Simulation summary

r2SCAN gives Cu₃Ni₄Si (space group I4/mmm, tetragonal) a CIE 1976 lightness of 82, a colour parameter a* of 0.00, a b* (CIELAB color) of 6 and a C* value in CIELAB color space of 6.
r2SCAN gives As₂CaPd₂ (space group P4/mmm, tetragonal) a CIE 1976 lightness of 72, a colour parameter a* of -2, a b* (CIELAB color) of 13 and a C* value in CIELAB color space of 13.